DFT results

Compound & Space group & Method & Result \\
\hline
Al4Se3S & P3m1 & vdW-DF-C09 & unit cell volume 192.5 Å³; number of formula units Z 1 \\
Cu & I4/mmm & EAM (force field) & volume of the conventional unit cell 23.65 Å³; number of atoms in the cell 2 \\